Calculated properties

crystalline Pt3W/amorphous Al2O3 stack
functional: DFT (r2SCAN)
remark: a learned potential made the glass
vacuum work function of the separated metal slab: 5.235 eV
unrelaxed work of separation: 1.981 J/m²